Computed values

[DFT (r2SCAN)] AgInTe2 (Amm2): conventional cell volume = 1097 Å³, number of atoms in the cell = 32
[EAM (force field)] Ti6Co5Cu (Immm): cell volume = 342.3 Å³, number of atoms in the cell = 24, volume per atom = 14.26 Å³
[DFT (r2SCAN)] NbP3 (Pnma): cell volume = 283.8 Å³, number of atoms in the cell = 16
[DFT (r2SCAN)] BaYMn2O5 (P4/mmm): cell volume V (9 atoms) = 115.6 Å³
[DFT (r2SCAN)] BaMg5Al2 (Immm): cell volume (Z = 2) = 421.3 Å³, volume per atom = 26.33 Å³
[DFT (PBEsol)] PuB2C (R-3m): volume of the unit cell (hexagonal axes, Z = 9) = 391.7 Å³, volume per atom = 10.88 Å³
[r2SCAN+U] KAg23Ni7InF48 (P-1): unit-cell volume = 1096 Å³, number of formula units Z = 1
[PET-MAD-S 1.6 (machine-learned potential)] zinc-blende CdTe: conventional cell volume (Z = 4) = 281.6 Å³
[HSEsol] CuMg2W4SbO16 (P2/c): cell volume = 572.2 Å³, number of formula units Z = 2
[hybrid DFT (HSE06)] Cs3RbSr4Sb4 (I4mm): unit cell volume (24 atoms) = 1149 Å³
[PET-MAD-S 1.6 (machine-learned potential)] CuAsN2 (C2): unit cell volume = 366.1 Å³, number of atoms in the cell = 32, volume per atom = 11.44 Å³
[PBE+D3(BJ)] KAgN2O4 (Cm): cell volume = 262.9 Å³, number of atoms in the cell = 16
[DFT (r2SCAN)] GaSc2Al3N6 (Amm2): unit cell volume = 231.4 Å³, number of formula units Z = 2
[PBE0] Ba8Zn7Tc(CO3)8F16 (P-6): cell volume = 821.8 Å³, number of atoms in the cell = 64
[hybrid DFT (HSE06)] SrB2O3F2 (P6_3cm): unit cell volume (16 atoms) = 160.2 Å³
[DFT (r2SCAN)] MgAuCu2 (I4/mmm): unit cell volume = 114.9 Å³, number of atoms in the cell = 8